We ran r2SCAN on the (110) surface of Y3In5 (space group Cmcm) (ending in In over In and 2 Y) and found that its work function is 3.84 eV.
We ran r2SCAN on the (101) face of tetragonal Nb6MoMn (space group I4/mmm) (terminated by a half-occupied layer of Nb, with Nb, Nb and Mo beneath) and found that its work function is 3.89 eV.
When the (100) face of tetragonal IrAu2Zn5 (space group I4/mmm) (8.0 Å thick) is calculated with r2SCAN (remark: doubtful: the cells may differ in a second way, such as a distortion that only some of them made, so their differences needn't come from the stated change), the work function is 4.18 eV.
When the (11-20) face of trigonal SrYPt2P2 (space group P-3m1) (8.2 Å thick) is calculated with PBEsol, the work function is 3.96 eV.
We ran PBEsol on the (121) face of orthorhombic Ni3B (trinickel boride) (space group Pnma) (spin-paired calculation) and found that its work function is 5.16 eV.
We ran r²SCAN+D3(BJ)-ATM+SOC on the (110) face of tetragonal HfZr2Cu (space group P4/mmm) (4.4 Å thick) and found that its work function is 3.94 eV.
We ran r2SCAN on the (100) face of orthorhombic PdAu (space group Pmma) (4.7 Å thick) and found that its work function is 5.37 eV.
We ran HSE12 on the (11-20) face of hexagonal BaAg2 (space group P6/mmm) (14.4 Å thick) and found that its work function is 2.82 eV.
When the (101) face of tetragonal SmPt2Si2 (space group P4/nmm) (terminated by 2 Sm, with PtSi beneath) is calculated with r2SCAN, the work function is 2.40 eV.
When the (001) face of monoclinic PtSbAs (space group P2_1/c) (6.3 Å thick) is calculated with HSE06, the work function is 4.98 eV.
When the (10-11) face of C14 HfFe2 (terminated by a half-occupied layer of Hf, with HfFe beneath) is calculated with r2SCAN, the work function is 3.76 eV.
We ran r2SCAN on the (100) face of FeB-type NdPt (Nd-terminated, with Pt beneath) and found that its work function is 2.26 eV.
When the (010) face of orthorhombic ordered Hf0.5Zr1.5N (space group Amm2) (15.2 Å thick) is calculated with HSE06, the work function is 3.32 eV.
We ran optPBE-vdW on the (001) face of monoclinic FeAs4 (space group C2/m) (9.3 Å thick) and found that its work function is 5.00 eV.
When the (001) surface of TaB (space group Cmcm) is calculated with r2SCAN, the work function is 3.59 eV. Experiment gives TaB (Cmcm) a work function of 2.9 eV.
When the (10-14) face of β-molybdenum diboride (MoB2-terminated, with MoB2 beneath) is calculated with r2SCAN, the work function is 4.76 eV.
When the (10-10) face of trigonal CuTe2 (copper ditelluride) (space group P-3m1) is calculated with r²SCAN+rVV10, the work function is 4.56 eV.
When the (210) face of orthorhombic MnCoAs (space group Pnma) is calculated with r2SCAN, the work function is 4.42 eV.
When the (001) face of orthorhombic NaTa6Ni30Cu6Te6 (space group Cmmm) (spin-paired calculation) is calculated with r²SCAN+rVV10, the work function is 3.06 eV.
When the (001) face of orthorhombic Fe7Co (space group Immm) (terminated by 2 Fe, with 2 Fe and FeCo beneath) is calculated with r2SCAN, the work function is 4.91 eV.
We ran r²SCAN+rVV10 on the (210) face of Laves phase CsBi2 (space group Fd-3m) and found that its work function is 2.97 eV.
We ran r2SCAN on the (010) face of orthorhombic Ho2HgPb3 (space group Cmmm) and found that its work function is 3.61 eV.
We ran r2SCAN on the (10-11) face of NiAs-type niobium monosulfide (Nb-terminated, with S beneath) and found that its work function is 3.54 eV.
When the (20-21) face of trigonal Ti6Ga2N (space group P-3m1) is calculated with r2SCAN, the work function is 3.95 eV.